Calculated properties

| crystal | space group | functional | remark | result |
|---|---|---|---|---|
| Ti5Ru | Cmmm | GGA-PBEsol | - | unit cell volume (12 atoms) 189.0 Å³ |
| BiTeF | P63mc | DFT-LDA | - | unit cell volume (Z = 2) 155.6 Å³; volume per atom 25.94 Å³ |
| Al7As4PSb2 | R3m, no. 160 | r²SCAN+D3(BJ)-ATM | - | unit cell volume (hexagonal axes, Z = 3) 1010 Å³; volume per atom 24.04 Å³ |
| MoReS4 | Cm, no. 8 | DFT-LDA | - | unit cell volume 199.7 Å³; number of atoms in the cell 12; volume per atom 16.64 Å³ |
| Fr3NaPt2Sb4 | Amm2 | r²SCAN+rVV10 | - | unit cell volume 748.8 Å³; number of atoms in the cell 20; volume per atom 37.44 Å³ |
| AgGaTe2 | P21/c, no. 14 | r²SCAN | - | unit cell volume (Z = 4) 480.1 Å³; volume per atom 30.01 Å³ |
| CKN | R3m, no. 160 | r²SCAN | - | unit cell volume (hexagonal axes) 208.4 Å³; number of atoms in the cell 9; volume per atom 23.16 Å³ |
| 4H-Si | P63/mmc | SevenNet-0 (machine-learned potential) | - | unit cell volume 163.6 Å³; number of atoms in the cell 8 |
| B2Co13Nd3 | P6/mmm, no. 191 | r²SCAN | - | unit cell volume (Z = 1) 238.9 Å³; volume per atom 13.27 Å³ |
| Hg2SSeTe2Zn2 | P3m1, no. 156 | Stillinger-Weber (force field) | - | unit cell volume 219.1 Å³; number of atoms in the cell 8; volume per atom 27.39 Å³ |
| beta-CN2Sr | - | RPBE | - | unit cell volume (hexagonal axes) 219.0 Å³; number of atoms in the cell 12 |
| Ca4MgO6Sr | C2/m, no. 12 | HSE | - | unit cell volume 328.9 Å³; number of formula units Z 2 |
| Zr2GeSi3O12 | P2 | r²SCAN | - | unit cell volume 268.6 Å³; number of formula units Z 1 |
| CaY3Pt4Cd2 | C2 | HSE | - | unit cell volume (20 atoms) 438.7 Å³ |
| S3Sn2Te | P3m1, no. 156 | BEEF-vdW | doubtful: it relaxed to a cell whose proportions differ from the given one's by over 8% | unit cell volume 168.1 Å³; number of formula units Z 1; volume per atom 28.01 Å³ |
| L10 PtV | - | MACE-MPA-0 (machine-learned potential) | - | unit cell volume 28.50 Å³; number of atoms in the cell 2; volume per atom 14.25 Å³ |